First-principles data

HSE06+D3 run on SSeZr (P21/m), (100) biaxial strain, ε = -0.75% finished: lowest zone-centre optic mode frequency (negative when imaginary) = 67.26 cm-1
PBEsol run on CuRh4Ti5 (P4/mmm) finished: lowest zone-centre optic mode frequency (negative when imaginary) = 58.28 cm-1
r2SCAN+D3(BJ) run on Hf2S4SeSnTe (Cm), [100], [010] shear strain component = +1.12% finished: lowest zone-centre optic mode frequency (negative when imaginary) = 45.52 cm-1
r2SCAN run on Ga2AlPSb2 (P3m1), +1% biaxial strain in the (10-10) plane finished: lowest zone-centre optic mode frequency (negative when imaginary) = 48.11 cm-1
PBEsol run on Au4Ti (C2/m) finished: lowest zone-centre optic mode frequency (negative when imaginary) = 73.36 cm-1
SevenNet-0 (machine-learned potential) run on Li3MgMo2Pd18 (I4mm) finished: lowest zone-centre optic mode frequency (negative when imaginary) = 31.93 cm-1
HSE06 run on CMgNiRh2 (P4/mmm), (110) biaxial strain, ε = -2.4% finished: lowest zone-centre optic mode frequency (negative when imaginary) = 94.61 cm-1
r2SCAN run on PdRh2Zn3 (P4/mmm) finished: lowest zone-centre optic mode frequency (negative when imaginary) = 104.8 cm-1